Compound; Space group; Functional; Remark; Result
trigonal AlVC2; P3m1, trigonal; PBEsol; -; total magnetic moment 0.09 μB/formula unit
orthorhombic Ga4O3; Pca21, orthorhombic; r2SCAN; -; magnetic moment 0.00 μB per formula unit
tetragonal RhCo4; I4/mmm, tetragonal; LDA; another spin order may be lower; total spin moment 6.49 μB/formula unit
tetragonal Li8Au2S5; I4/m, tetragonal; r2SCAN; -; total spin moment 0.00 μB/formula unit
monoclinic Ba4Ti3Si3O16; Pc, monoclinic; r2SCAN; -; magnetic moment 0.00 μB per formula unit
triclinic La2FeTe4; P-1, triclinic; r2SCAN+rVV10; -; total spin moment 0.00 μB per formula unit
cubic Ba2LaCoO6; Fm-3m, cubic; GAM; another spin order may be lower; total spin moment per formula unit 2.0 μB
Sc3CrO6; R-3; r2SCAN+U; -; total magnetic moment per formula unit 3.0 μB